Al2Rh3Hf (P4/mmm) by r2SCAN → unscreened free-carrier plasma energy ħω_p 5.08 eV, lowest principal unscreened plasma frequency 4.68 eV, lowest-energy plasmon 15.76 eV, plasmonic quality factor −ε_1/ε_2 at 633 nm 0.01, solar absorptance of an opaque sample 44 %, daylight transmittance of a 10 nm film 27 %
NpBaRb2Te4 (P2/m) by r²SCAN+rVV10 → EFG tensor eigenvalue V_zz for Ba 4.73 ×10²¹ V/m², Ba quadrupolar asymmetry parameter η_Q 0.93, Ba quadrupolar coupling constant C_Q (absolute value) 27.0 MHz, maximum barium nuclear quadrupole resonance (NQR) frequency 15.3 MHz
BeSrAsH (P3m1), neutral As monovacancy, 36-atom cell, from the pure elements by LDA (remark: doubtful: it includes the strain energy of another functional's geometry) → E_f 4.4 eV
Cd3Ir2Sc3 (P-62m) by MACE-MPA-0 (machine-learned potential) (remark: without LO-TO splitting) → highest-frequency Γ mode without LO–TO splitting 218 cm⁻¹
V3SnRh4O16 (Pmm2), double counting: fixed, bands: pbesol, kelvin: 600 by PBEsol+DMFT at 600 K with a fixed double counting → DMFT magnetic-ion character of the band-edge states (lesser of the two edge values, 0 if there is no gap or a broad band defines it) 0.00 %
Sr2OSe (P4/nmm) by r²SCAN+rVV10 and r²SCAN → Fröhlich coupling constant α for electrons 2.35, polaronic binding energy of a conduction electron 78 meV, electron polaron effective mass 0.72 m₀, dimensionless Fröhlich hole–phonon coupling constant 4.70, hole polaron binding energy 161 meV, average ħω_LO 32 meV
AuNi3Sn3 (Cm) by v2-sregTM → average DOS within approximately ±0.2 eV of the Fermi level 0.461 states/eV per atom
OsLa2LiO6 (P21/c) by r2SCAN → volume per atom 12 Å3/atom
SnLa4AsTe2 (P2/m) by HSE06 → average DOS within approximately ±0.2 eV of the Fermi level 0.291 states/eV per atom, modulus of rigidity (Hill average) 33.43 GPa, Young's modulus (Voigt–Reuss–Hill average) 83.88 GPa, VRH Poisson's ratio 0.255, longitudinal wave velocity of the polycrystalline aggregate 4.028 km s⁻¹, aggregate shear-wave velocity V_S 2.311 km s⁻¹
SnCdLaH (P4/nmm) by r2SCAN → La 5d PDOS per atom integrated over occupied states 2.1, centre of gravity of the occupied La 5d states with respect to the Fermi energy -3.35 eV, La 4f PDOS per atom integrated over occupied states 0.2, centre of gravity of the occupied La 4f states with respect to the Fermi energy -1.95 eV, Cd 4d PDOS per atom integrated over occupied states 9.9, centre of gravity of the occupied Cd 4d states with respect to the Fermi energy -9.85 eV
Mo2W3 (Fmmm), -0.75% uniaxial strain along [001] by LDA → average DOS within approximately ±0.2 eV of the Fermi level 0.531 states/eV per atom, uniaxial stress (tension positive) -2.876 GPa
ZrNbB2 (Amm2) by r2SCAN → volume per atom 12 Å3/atom
AlNiY (P-62m) by r2SCAN → average DOS within approximately ±0.2 eV of the Fermi level 0.762 states/eV per atom
TaCsCl3 (P63/mmc) by PBEsol → formation energy per atom -1.3 eV atom⁻¹
Fe5Si3O12 (Cc) by r²SCAN+U → B/G ratio 2.43, speed of sound (longitudinal) 7.46 km s⁻¹, transverse sound velocity 3.85 km s⁻¹, mean sound velocity v_m 4.31 km s⁻¹, Debye temperature (Θ_D) 592 K, κ_min 1.8 W/(m K)
Mg2K2Si2O7 (P-31m) by r2SCAN → calculated E_g^dir 6.09 eV